Calculated properties

We ran r2SCAN on Lu(CO3)(OH) [P212121] and found that its splitting of the top two valence bands is 0.00 eV.
When tetragonal PtIrNi<sub>6</sub> [P4/mmm] is calculated with r2SCAN with spin–orbit coupling, the Pt orbital magnetic moment (spin quantization axis along c) is 0.110 Bohr magnetons.